Computed values

When V₅B₂HSe (space group No. 140) (face: (0 0 1)) is calculated with a learned potential, on slabs that it relaxed and DFT didn't, the weighted surface energy ⟨γ⟩ from the Wulff construction (slabs optimised with an ML potential, not with DFT) is 2.56 J/m^2, the relative area of the predominant {hkl} family on the equilibrium crystal shape (ECS), from MLIP-optimized slabs without DFT reoptimization is 27 %, the flatness of the Wulff polyhedron based on surface slabs relaxed only with a machine-learned force field is 1.29, the Wulff shape elongation (MLIP-relaxed slabs, no DFT relaxation) is 1, the sphericity of the equilibrium crystal shape from slabs relaxed with a machine-learning potential rather than DFT is 0.95 and the A({001})/A_total in the Wulff construction (slabs relaxed by MLIP only, not DFT) is 26 %.